* krypton (Kr) (P63/mmc, hexagonal): r2SCAN+D3(BJ) (remark: doubtful: two programs disagree under rVV10) unit-cell volume 92.65 Å³, number of atoms in the cell 2
* Ti4Pd2SiGe3 (Amm2): PBEsol unit-cell volume 303.5 Å³, number of formula units Z 2
* Ca2AgCd3As4 (P-3m1): r2SCAN unit-cell volume 473.8 Å³, number of atoms in the cell 20, volume per atom 23.69 Å³
* LaNNi2Sb (Cmcm, orthorhombic): r2SCAN unit-cell volume 325.8 Å³, number of formula units Z 4
* I5LaNa2 (C2/m, monoclinic): r2SCAN unit-cell volume (32 atoms) 1391 Å³, volume per atom 43.46 Å³
* N2SrTh (R-3m, rhombohedral): r2SCAN unit-cell volume (hexagonal axes) 219.6 Å³, number of atoms in the cell 12, volume per atom 18.30 Å³
* LiLuRhSb (F-43m, cubic): HSE06 unit-cell volume 277.9 Å³, number of formula units Z 4, volume per atom 17.37 Å³
* Cs3I2N6Rb (P4, tetragonal): PBEsol unit-cell volume 339.8 Å³, number of formula units Z 1, volume per atom 28.32 Å³
* Cs3Cu2I5 (Pnma, orthorhombic): r2SCAN+D3 unit-cell volume (Z = 4) 1678 Å³
* C4F12O5Sb2 (C2/c, monoclinic): r2SCAN+D4 unit-cell volume (Z = 4) 1283 Å³
* Na3Hg (Fm-3m): PBEsol unit-cell volume 436.6 Å³, number of atoms in the cell 16
* W2MoO7 (P1): r2SCAN unit-cell volume (20 atoms) 230.4 Å³
* La3NbO18Si6 (P1, triclinic): r2SCAN unit-cell volume (Z = 1) 388.9 Å³
* Zr4AlAsN2 (P-6m2): AM05 unit-cell volume (Z = 1) 126.1 Å³
* Bi2MoO6 (Pca21, orthorhombic): r2SCAN+rVV10 unit-cell volume 484.6 Å³, number of atoms in the cell 36
* Be3Se4Zn (P-43m, cubic): HSE06 unit-cell volume 148.2 Å³, number of formula units Z 1, volume per atom 18.52 Å³